[mTASK] vacancy-ordered double perovskite Cs₂TeI₆, on the r2SCAN+rVV10 structure: calculated minimum direct band gap = 2.30 eV
[DFT-r2SCAN] Li3PdSc3O8 (R-3m): E above hull = 59 meV atom⁻¹, crystal binding energy relative to isolated atoms = 5.58 eV per atom, density ρ = 4.06 g cm⁻³
[DFT-r2SCAN] Ca₂HfTaP₄ (P2/m, No. 10): imaginary dielectric function ε_2 (interband only) at 3 eV = 6.8, imaginary dielectric function ε_2 (interband only) at 5 eV = 10
[r²SCAN+rVV10] TiHSeCl (R3m, No. 160): Ti-site V_zz = 0.73 ×10²¹ V/m², η of the EFG at Ti = 0.00, Ti quadrupolar coupling constant C_Q (absolute value) = 4.35 MHz, highest pure quadrupole resonance frequency of titanium = 0.932 MHz, H-site V_zz = -0.67 ×10²¹ V/m², η of the EFG at H = 0.00
[r²SCAN+rVV10] TlScSe₂ (R3̄m, No. 166): formation energy = -1.46 eV per atom
[r²SCAN+rVV10] Rb3SbH2 (P-1): electron effective mass at 11° from the c axis = 0.32 m0, m_e* at 10° from the (010) plane normal = 0.36 m0, electron effective mass m_e* at 5° from a = 0.94 m0
[r²SCAN+rVV10] Pm-3m BaMoO3(110) on I-42d CuBSe2(101): shortest film–substrate distance = 1.32 Å, interface dipole (ID) = -1.19 eV
[rMS-RPBEl] Nb₄Pb₃ (I4/mmm, No. 139): calculated band gap E_g = 0.00 eV
[r²SCAN with HSE06 band edges] CuGaOS (P2₁/c, No. 14), point defect N_S, in the growth that favours it most: formation energy (E_F = E_g/2) = 2.30 eV
[r²SCAN+rVV10 with HSE06 band edges] YOBr on MgAl2S4 (remark: this method failed a lab check: barrier for holes): VBO (bottom layer − the top layer) = 2.06 eV
[DFT-r2SCAN] SrTcO₃ (Pnma, No. 62): Sr root mean square displacement (1D RMSD) at 0 K = 0.041 Å, Tc root mean square displacement (1D RMSD) at 0 K = 0.029 Å, O root mean square displacement (1D RMSD) at 0 K = 0.058 Å
[DFT-r2SCAN] Mg₃Ni₂In (Fd3̄m, No. 227): D(E_F) = 0.47 per eV per atom
[DFT-r2SCAN] Sm₄GaSbS₉ (Aea2, No. 41) (remark: 4f levels left out): E above hull = 0.0 meV atom⁻¹, density ρ = 5.20 g cm⁻³, SOC-corrected formation energy = -1.805 eV per atom; vs measured: density 5.317 g/cm³ (orthorhombic, calculated from X-ray cell)
[r²SCAN + SOC] CuInHfS₄ (Imma, No. 74), p-type carriers (remark: The undoped crystal's own electrons and holes change the coefficient by 10 μV/K or more up to 10¹⁸ per cm³ at 600 K and up to 10¹⁹ at 900 K, and the second set's often at heavier doping and lower temperature too. Those values, of which some even have their sign reversed, hang on the gap, and on giving electrons and holes the same relaxation time. r2SCAN usually makes a gap too narrow. HSE06 gives these bands a gap of 1.29 eV): S (900 K, doping 1e+18 cm⁻³) = -123 μV/K, S (900 K, doping 1e+19 cm⁻³) = 226 μV/K, S (900 K, doping 1e+20 cm⁻³) = 366 μV/K, S (900 K, doping 1e+21 cm⁻³) = 184 μV/K
[DFT-r2SCAN] wadeite-type K₂Si₄O₉: highest polar LO phonon frequency = 1167 cm⁻¹
[DFT-r2SCAN] Ca2PtSn2 (C2/m): second-order elastic constant C46 = 3.9 GPa
[DFT-r2SCAN] YNiGaAl₃ (Cmcm, No. 63): second-order elastic constant C44 = 46.4 GPa, second-order elastic constant C55 = 83.7 GPa, second-order elastic constant C66 = 67.0 GPa
[DFT-r2SCAN] Cu₂TiGa (Fm3̄m, No. 225): volume-normalised absorption cross-section of a small spherical particle in water over 400–700 nm = 13 μm²/μm³, volume-normalised absorption cross-section of a small spherical particle in water over 700–1350 nm = 6.8 μm²/μm³
[r²SCAN+rVV10] Nb₃Te (100) (Pm3̄n) on a WO₃ (001) (P4/nmm) substrate: shortest film–substrate distance = 2.13 Å, interface dipole (ID) = -2.19 eV
[DFT-r2SCAN] Ti₃Ni₄Bi₂Sb₂ (I4̄2m, No. 121): largest electro-optic tensor element r_ij = 0.50 pm/V, maximum electro-optic figure of merit n³r = 49.7 pm/V, maximum n³r/ε with ε along the applied field = 1.85 pm/V
[r²SCAN+U with the gap of HSE06, with independent particles] Ni₂V₄O₉ (Cc, No. 9), gap: HSE06, wavelength: 325, period: 89, width: 27, height: 134: n (film, λ = 325 nm) = 2.66, film extinction coefficient at 325 nm = 0.27
[DFT-r2SCAN] Sr₂Pt₄AgGe₃ (P4̄m2, No. 115): imaginary dielectric function ε_2 (interband only) at 3 eV = 9.7, imaginary dielectric function ε_2 (interband only) at 5 eV = 5.2
[r²SCAN+rVV10 shifted to the HSE06 gap] C3H10NBr (P21/m): RI (long-wavelength limit) = 1.64, high-frequency dielectric constant = 2.70, refractive index at 589 nm = 1.66, Δn (long-wavelength limit) = 0.038, birefringence at a wavelength of 589 nm = 0.041, Abbe number V_d = 46
[r²SCAN, static, by perturbation theory] K₂GeF₆ (P6₃mc, No. 186): maximum co-polarised NLO coefficient d in the static limit = 0.08 pm/V, powder-averaged static SHG coefficient = 0.0713 pm/V
[DFT-r2SCAN] MnZnGa (Cmcm, No. 63): D(E_F) = 0.31 per eV per atom
[r²SCAN+rVV10] CeHICl (P3̄m1, No. 164): calculated minimum direct band gap = 0.90 eV
[DFT-r2SCAN] Sc₂TaRu₃ (Cmmm, No. 65): Pugh's ductility index (B/G) = 1.95, P-wave velocity V_P = 5.69 km/s, transverse sound velocity = 3.14 km/s, average sound speed v_avg = 3.50 km/s, T_Debye = 413 K, κ_min = 1.0 W/(m·K)
[DFT-r2SCAN] SrMg₂BiSb (P3m1, No. 156): refractive index for light polarized perpendicular to the c axis = 3.048, n_c = 3.047
[r²SCAN+rVV10] RbTl₂InCl₄ (P2/m, No. 10): volume = 32.7 Å3/atom
[DFT-r2SCAN] La₅MgZn₆ (Immm, No. 71): incompressibility = 45 GPa
[DFT-HSE06] shandite (Ni₃Pb₂S₂): calculated band gap E_g = 0.00 eV
[DFT-r2SCAN] Sr2Pt4Ga3As (P-4m2): D(E_F) = 0.36 per eV per atom